{"formula": "CoCu4Al5", "sg": "#12", "xc": "DFT (r2SCAN)", "V/N [Å³ per atom]": 13}
{"formula": "ScIrB4", "sg": "Pbam", "xc": "DFT (r2SCAN)", "number of electrons in occupied 3d states per Sc atom": 1.8, "centre of gravity of the occupied Sc 3d states with respect to the Fermi energy [eV]": -3.94, "number of electrons in occupied 5d states per Ir atom": 7.6, "centre of gravity of the occupied Ir 5d states with respect to the Fermi energy [eV]": -4.66, "number of electrons in occupied 2p states per B atom": 2.6, "centre of gravity of the occupied B 2p states with respect to the Fermi energy [eV]": -5.67}
{"formula": "B8 BaO", "xc": "DFT (r2SCAN)", "E_hull [meV/atom]": 15, "cohesive energy per atom [eV/atom]": 5.18, "calculated density [g/cm^3]": 6.20, "experimental value": "BaO (Fm-3m): cohesive energy = 983 kJ/mol (298.15 K, enthalpy of atomisation at 298 K); BaO (rock salt, Fm-3m): density = 5.992 g/cm³ (298 K, X-ray density)"}
{"formula": "Bi17W3O33", "sg": "P1", "xc": "r2SCAN+U", "calculated density [g/cm^3]": 9.01, "formation energy ΔEcp relative to the most competing phases [meV/atom]": 53}